Computed values

| Formula | Symmetry | Theory | Remark | Result |
|---|---|---|---|---|
| CuSnCl3 | R-3c | rev-vdW-DF2 | - | magnetic moment 0.00 μB/formula unit |
| CoPb2TeO6 | Fm-3m | revTPSS | not the ground state | magnetic moment 3.05 μB/formula unit |
| La2SnSbTe2 | P-4m2 | r²SCAN | - | magnetic moment 0.00 μB/formula unit |
| Y(SeO3)F | P21/c | HSE06 | - | magnetic moment 0.00 μB/formula unit |
| YBe2AlB12 | C2/c | r²SCAN | - | magnetic moment 0.00 μB/formula unit |
| Sc3Zr2N5 | I4/mmm | r²SCAN | - | magnetic moment 0.00 μB/formula unit |
| Fe5Ru4Si3 | Imm2 | HSE06 | another spin order may be lower | magnetic moment 16.15 μB per formula unit |
| BaTe3O8 | C2/c | HSE06 | - | total magnetic moment 0.00 μB/formula unit |
| Ba2EuSb2 | P-3m1 | r²SCAN | another spin order may be lower | magnetic moment 7.0 μB per formula unit |
| Ba3Ni2O6 | I4/mmm | r²SCAN | the magnetic order is undecided | net magnetic moment 0.00 μB per formula unit |
| Sc2NbO5 | Pmmn | r²SCAN | - | magnetic moment per formula unit 0.00 μB |
| BiCu2InTe4 | R-3m | r2SCAN+rVV10 | - | magnetic moment 0.00 μB/formula unit |